1. AgCo3Pd2Se8 in R3m, rhombohedral: r²SCAN absorptive part of the interband relative permittivity at 0.5 eV 20, absorptive part of the interband relative permittivity at 0.75 eV 32, absorptive part of the interband relative permittivity at 1 eV 17, absorptive part of the interband relative permittivity at 1.25 eV 20, absorptive part of the interband relative permittivity at 1.5 eV 19, absorptive part of the interband relative permittivity at 2 eV 18